DFT results

formula	symmetry	functional	result
Cu2CdGeTe3Se	Cm, #8	HSE06	volume of the unit cell 439.2 Å³; number of formula units Z 2; volume per atom 27.45 Å³
CsBr2	C2/m, #12	PBEsol	volume of the unit cell (Z = 4) 535.0 Å³
C12H12O4	C2/m	r2SCAN+D4	cell volume V (56 atoms) 481.9 Å³
Hf2Ti2CN2	Imm2	r2SCAN+SOC	conventional cell volume 173.2 Å³; number of formula units Z 2
In4Ge3	R-3m, #166	r2SCAN	cell volume V (hexagonal axes) 514.1 Å³; number of atoms in the cell 21
AgHf4S8	R-3m, #166	r2SCAN	volume of the unit cell (hexagonal axes) 894.3 Å³; number of atoms in the cell 39
ThU3Re8	Cm, #8	r2SCAN	volume of the conventional unit cell (24 atoms) 447.4 Å³
IrOsO4	Cmmm, #65	r2SCAN	unit cell volume 127.7 Å³; number of formula units Z 2; volume per atom 10.64 Å³